Simulation summary

With HSE06, we obtain for perovskite SrBiO₃ a calculated E_gap of 1.4 eV.
With HSE06, we obtain for Rb₃KPo₂ [P-4m2] a calculated E_gap of 2.2 eV.
Calculations on YAl3O6 [R-3] with WC yield a calculated E_gap of 5.0 eV.
Calculations on rock-salt zinc monoxide (+1.5% axial strain along [001] at fixed cross-section) with HSE06 yield a calculated E_gap of 2.6 eV. Experimentally, unstrained ZnO (phase not stated) has a band gap of 3.37 eV (direct, bulk, approximate).
With HSE06, we obtain for LiCaScF₆ [P-6] a calculated E_gap of 8.7 eV.
With r2SCAN+rVV10, we obtain for C₆H₂N₁₀O₁₀ [P2₁/c] a calculated E_gap of 2.4 eV.
With HSE06, we obtain for a random alloy of Ni1.5Zn1.5V2O8 [Cmce] a calculated E_gap of 4.1 eV.
Calculations on potassium metaniobate [P4mm] (strained +5.4% in shear between [110] and [001]) with evGW@r2SCAN yield a calculated E_gap of 4.1 eV.